Computed values

a symmetry test for piezoelectricity run on Be2GaO2(BO3) (space group Imma) finished: maximum thickness-extensional electromechanical coupling k_t² = 0.0 %, largest d33 over all crystal orientations = 0.0 pC/N, absolute value of the piezoelectric charge constant d33 along the c axis = 0.0 pC/N, maximum longitudinal piezoelectric stress coefficient = 0.00 C/m2, maximum effective transverse piezoelectric coefficient e31,f = 0.00 C/m2, maximum piezoelectric voltage constant g33 = 0.0 mV m/N